Ga2Sc2Te in R-3m was studied in r2SCAN meta-GGA, where its plasma energy (a) equals 2.4 eV and its plasma energy (c) equals 2.4 eV.
Within r2SCAN meta-GGA, a neutral zirconium-site vacancy (VZr) in ZrHfAsP in P-3m1 (pure-element reservoirs, 32-atom supercell) (remark: doubtful) is found to have a defect formation energy of 3.92 eV.
Within r2SCAN meta-GGA, Ir2Eu2GeC in Immm is found to have a net moment of 2.32 μB/atom.
Ru2SrSiP(100) in I4mm (8.2 Å thick film) was studied in DFT (PBEsol), where its density of states within about 0.2 eV of the Fermi level equals 0.637 states/eV per atom.
Within r2SCAN+rVV10, Sn3AsTeSe in P21/m is found to have a field gradient Vzz (As) of -2.44 ×10²¹ V/m², a field gradient's asymmetry (As) of 0.74, a quadrupole coupling size (As) of 18.4 MHz, a highest NQR line (As) of 9.99 MHz, a field gradient Vzz (Te) of 1.88 ×10²¹ V/m² and a field gradient's asymmetry (Te) of 0.12.
Within r2SCAN meta-GGA, Ti3Te in P21/m is found to have a plasma frequency of 2.08 eV, a rms Fermi velocity of 2.24 ×10⁵ m/s, a resistivity times mean free path of 26.5 ×10⁻¹⁶ Ω m², a lowest plasma frequency of 1.56 eV, a highest plasma frequency of 2.40 eV and a resistivity times mean free path along best axis of 20.2 ×10⁻¹⁶ Ω m².
Within r2SCAN+U, RhGaCoO4 in P4122 is found to have a highest phonon frequency of 662 cm-1, a mean phonon frequency of 382 cm-1, a Debye temperature of the mean phonon frequency of 732 K, a widest phonon gap of 0 cm-1, a zero point energy of 71.0 meV/atom and an isochoric specific heat at 298 K of 0.439 J/(g K).
a trigonal ZrTe2(0001)/orthorhombic LaYO3(110) stack was studied in r2SCAN+rVV10, where its shortest distance across equals 2.88 Å and its interface dipole equals 0.82 eV.